Simulation summary

Calculations on NaW(O2)F5 (space group Fmm2) with r2SCAN+U+rVV10 yield a formation energy of -2.4 eV per atom.
Calculations on FeCo3Ge (space group #63) with r²SCAN yield a shear modulus of 97 GPa.
With r²SCAN, we obtain for Na7Co2O6 (space group #15) a spin moment of Co of 2.50 μB.
Calculations on a Se-on-S antisite defect in Sc2SeS2 (space group #71) (under the most favorable growth conditions for the defect) with r2SCAN with HSE06 band edges yield a formation energy with Fermi level at valence band top (charge +2) of 0.69 eV and a formation energy with Fermi level at valence band top (charge 0) of 0.06 eV.